{"compound": "BaAs2P", "space_group": "C2/m", "method": "PBEsol", "remark": "doubtful: the gap is so narrow that the bands may be inverted", "hole mass (harmonic mean over directions) [m_e]": 0.383}
{"compound": "K2SrCdBiSb", "space_group": "I212121", "method": "r2SCAN", "volume [Å³ per atom]": 37.9}
{"compound": "Ca3CuIrO6", "space_group": "C2/c", "system": "(110)-oriented surface, terminated by O over Ca, from the bulk band edges", "method": "HSE06", "surface electron affinity [eV]": 2.90}
{"compound": "ScRhCuZn", "space_group": "F-43m", "method": "r2SCAN", "mean Bader charge (Sc) [e]": 1.57, "mean Bader charge (Rh) [e]": -1.22, "mean Bader charge (Cu) [e]": -0.44, "mean Bader charge (Zn) [e]": 0.09}
{"compound": "HfTaS2Se2", "space_group": "Cm", "method": "LDA", "remark": "doubtful: it includes the strain energy of another functional's geometry", "energy of formation [eV per atom]": -1.22}
{"compound": "ordered Li0.5Na0.5NbSe3", "space_group": "Pmm2", "method": "r2SCAN", "lowest optical phonon at the zone centre (negative if imaginary) [cm⁻¹]": -69.47}
{"compound": "MgRhIrGa", "space_group": "F-43m", "method": "r2SCAN", "interband ε2 (0.5 eV)": 22, "interband ε2 (0.75 eV)": 15, "interband ε2 (1 eV)": 11, "interband ε2 (1.25 eV)": 10, "interband ε2 (1.5 eV)": 12, "interband ε2 (2 eV)": 15}
{"compound": "junitoite (CaZn2Si2O7·H2O)", "method": "r2SCAN", "remark": "without LO-TO splitting", "top optical phonon [cm⁻¹]": 3493}
{"compound": "Ba3GaO4F", "space_group": "I4/mcm", "method": "r2SCAN", "bulk over shear modulus": 2.10, "longitudinal sound speed [km/s]": 4.72, "transverse sound speed [km/s]": 2.55, "mean sound speed [km/s]": 2.85, "Debye temperature [K]": 329, "minimum lattice thermal conductivity [W/(m K)]": 0.83}
{"compound": "Ba5Y8Mn4O21", "space_group": "I4/m", "method": "r2SCAN+U shifted to the HSE06 gap", "refractive index at 589 nm (across c)": 2.05, "refractive index at 589 nm (along c)": 2.02}
{"compound": "Y3Zn9Ga2", "space_group": "Immm", "method": "r2SCAN", "states at the Fermi level [per eV per atom]": 0.40}
{"compound": "Ti3PdZn4", "space_group": "P4/mmm", "method": "r2SCAN", "mean Bader basin volume (Ti) [Å³]": 12.1, "mean Bader basin volume (Pd) [Å³]": 17.4, "mean Bader basin volume (Zn) [Å³]": 16.6}